{"formula": "AlAs (110) with a CoPt (100) overlayer, lattice match 2", "xc": "r2SCAN+rVV10", "remark": "this method failed a lab check: work of separation", "ideal work of separation (W_sep) [J m⁻²]": 2.73}
{"formula": "Ge5C", "sg": "P2_1, monoclinic", "case": "uniaxial strain ∥ [010]: +3%", "xc": "r2SCAN", "lattice parameter a [Å]": 5.578, "cell parameter along the b axis [Å]": 6.310, "lattice parameter c [Å]": 5.897, "D_calc [g/cm3]": 6.004, "average nearest-neighbor distance [Å]": 2.190, "minimum distance from C to its nearest neighbors [Å]": 2.037}
{"formula": "tetragonal HfO2 (101) with a RbLaO2 (0001) overlayer", "xc": "r2SCAN+rVV10", "ideal work of separation (W_sep) [J m⁻²]": 0.250, "minimum distance across the interface d_min [Å]": 3.31, "dipole-induced potential shift at the interface [eV]": -0.804}
{"formula": "fcc Tm", "xc": "r2SCAN", "electron count per formula unit in the interstitial region": 0.05}
{"formula": "Mn2Ir", "sg": "C2/m, monoclinic", "case": "6 GPa", "xc": "r2SCAN", "electronic DOS in a window of about ±0.2 eV centered on the Fermi energy [states/eV per atom]": 0.941}
{"formula": "Mg2TeSe", "sg": "P-4m2", "xc": "r2SCAN+rVV10 with independent particles and HSE06's gap", "Abbe value": 14.2, "difference in optical absorption threshold between polarizations [eV]": 0.11, "IPA optical dielectric constant": 4.80, "maximum theoretical power conversion efficiency (PCE) of a solar absorber layer 500 nm thick [%]": 4.5, "α(589 nm) [per μm]": 0.00}
{"formula": "LiCaRhH6", "sg": "F-43m, cubic", "xc": "r2SCAN", "energy above the hull (EAH) [meV atom⁻¹]": 0.0, "cohesive energy Ec [eV/atom]": 3.14, "D_calc [g/cm3]": 3.05}
{"formula": "CaNi2Zn3", "sg": "P6/mmm", "xc": "r2SCAN", "color coordinate L*": 77, "CIE a*": 0.00, "yellowness (b*)": -7, "metric chroma C*ab": 7}
{"formula": "rock-salt SnP", "xc": "G₀W₀@r2SCAN", "G0W0 electron lifetime at 2 eV [fs]": 13.7, "mean free path for inelastic scattering of 2 eV electrons at the G0W0 level [nm]": 15.3, "mean free path for inelastic scattering of 5 eV electrons at the G0W0 level [nm]": 3.1, "τh at 2 eV (G₀W₀) [fs]": 12.4, "inelastic mean free path (IMFP) of 2 eV holes from G₀W₀ [nm]": 13.1}
{"formula": "Y2VIr3", "sg": "R-3m", "xc": "r2SCAN", "elastic tensor component C11 [GPa]": 321, "elastic tensor component C12 [GPa]": 108, "elastic tensor component C13 [GPa]": 123, "elastic tensor component C33 [GPa]": 327, "elastic tensor component C44 [GPa]": 46.4, "elastic tensor component C14 [GPa]": 3.7}
{"formula": "Sc2ZnGeN4", "sg": "I-4, tetragonal", "case": "under biaxial strain of +1.6% in the (110) plane", "xc": "PBEsol", "lowest zone-center optical phonon frequency (negative if imaginary) [cm⁻¹]": 167.5, "ε∞ (isotropic average)": 6.695, "directionally averaged long-wavelength refractive index": 2.587}
{"formula": "Ba8HfTi7O24", "sg": "I4mm, tetragonal", "xc": "HSE06", "calculated bandgap [eV]": 3.34}
{"formula": "MgWF6", "sg": "R-3, rhombohedral", "xc": "r2SCAN+U", "dν/dP of the highest-wavenumber mode [cm-1/GPa]": -2.9, "γi of the highest-frequency mode": -0.08, "γ_min for phonon modes with ω ≥ 50 cm-1": -0.4, "bulk modulus [GPa]": 17}
{"formula": "RhSbSe", "sg": "P2_13, cubic", "case": "nitrogen substituting for selenium", "xc": "r2SCAN with HSE06 band edges", "(+/0) thermodynamic transition level above the valence band edge [eV]": 0.19, "(+/0) thermodynamic transition level below the conduction band edge [eV]": 1.00, "(0/−) thermodynamic transition level above the valence band edge [eV]": 0.55, "(0/−) thermodynamic transition level below the conduction band edge [eV]": 0.64}
{"formula": "UCo2", "sg": "Fd-3m, cubic", "xc": "r2SCAN", "unscreened plasma frequency [eV]": 3.07, "√⟨v_F²⟩ [×10⁵ m/s]": 2.39, "λ × ρ0 [×10⁻¹⁶ Ω m²]": 14.3, "transport spin polarisation [%]": -44}
{"formula": "(001)-oriented SrPtIn surface", "sg": "Pnma, orthorhombic", "case": "Sr termination above Pt", "xc": "r2SCAN", "Δz of surface Sr (positive away from the slab center) [Å]": 0.07}
{"formula": "Ag3CuO2", "sg": "R-3m, rhombohedral", "xc": "r2SCAN", "hydrostatic pressure coefficient of the energy gap [meV/GPa]": 5.5, "calculated band-gap deformation potential dE_g/d ln V [eV]": -0.45, "calculated derivative of the smallest direct gap with respect to ln V [eV]": -0.45, "B [GPa]": 82.0}
{"formula": "Sr2GdRuO6", "sg": "I4/m, tetragonal", "xc": "r2SCAN", "average spin moment per Gd atom including induced moments [μB]": 6.95, "average spin moment per Ru atom including induced moments [μB]": 2.88}
{"formula": "(101)-oriented Cu2BeGeS4 surface", "sg": "I-4, tetragonal", "xc": "r2SCAN", "remark": "may be polar", "surface energy per unit area [J m⁻²]": 0.64}
{"formula": "TiGe2 (010)/Nb2O5 (100) interface, lattice match 2", "xc": "r2SCAN+rVV10 with HSE06 band edges", "remark": "this method failed a lab check: a barrier's change between two metals on one substrate", "n-type SBH [eV]": 0.280, "p-type SBH [eV]": 3.83}
{"formula": "Sc2Mg2Fe", "sg": "I4/mmm, tetragonal", "xc": "r2SCAN", "color coordinate L*": 82, "CIE a*": 1, "yellowness (b*)": 3, "metric chroma C*ab": 3}
{"formula": "(11-22)-oriented PdPb surface", "sg": "P6_3/mmc, hexagonal", "xc": "r2SCAN", "surface energy per unit area [J m⁻²]": 0.73}
{"formula": "RbNpCl6", "sg": "P-31c", "xc": "r2SCAN+U", "absolute value of the spin moment μS at the Np site (SOC included) [μB]": 2.06}
{"formula": "TaSe2", "sg": "Pm, monoclinic", "xc": "r2SCAN+rVV10", "bulk elastic modulus [GPa]": 47, "experiment": "TaSe2 (phase not stated): bulk modulus 44 GPa"}